Computed values

compound & symmetry & method & bulk modulus [GPa] \\
\hline
monoclinic Ir$_{4}$Si$_{5}$ & P2$_{1}$/m & r2SCAN & 218 \\
tetragonal V$_{3}$O$_{3}$Cl$_{2}$F & I4/m & r2SCAN+U & 35 \\
tetragonal SrYIn$_{6}$ & P4/mmm & r2SCAN & 47 \\
triclinic Tl$_{4}$ZrS$_{4}$ & P$\bar{1}$ & r2SCAN+rVV10 & 28 \\
InGaSb2 & I-42d & PET-MAD-S 1.6 (machine-learned potential) & 45 \\
orthorhombic NdNiIn$_{4}$ & Cmcm & r2SCAN & 75 \\
rhombohedral ordered Hg$_{0.5}$Cd$_{0.5}$Te & R3m & r2SCAN & 40 \\
tetragonal Sr$_{2}$RuIrSi$_{2}$ & P$\bar{4}$m2 & r2SCAN & 39 \\
tetragonal Sc$_{3}$MgAg$_{4}$ & P4/mmm & r2SCAN & 82 \\
tetragonal HfNb$_{2}$Mo$_{3}$ & P4/mmm & r2SCAN & 198 \\
trigonal CsSnSbTe$_{3}$ & P3m1 & r2SCAN+rVV10 & 33 \\
hexagonal Sr$_{3}$Co(CN)$_{3}$ & P6$_{3}$/m & r2SCAN & 66 \\